1. Na₂Se(110) on a Lu₂Ti₂O₇(110) substrate: r2SCAN+rVV10 with HSE06 band edges VBM of Na₂Se relative to Lu₂Ti₂O₇ 1.96 eV, CBM of Na₂Se relative to Lu₂Ti₂O₇ 0.632 eV
2. rhombohedral Ag₄Sn₃Se₈ (silver tin selenide) (R3̄m, no. 166): r2SCAN+rVV10 (remark: without LO-TO splitting) highest-frequency Γ mode without LO–TO splitting 230 cm-1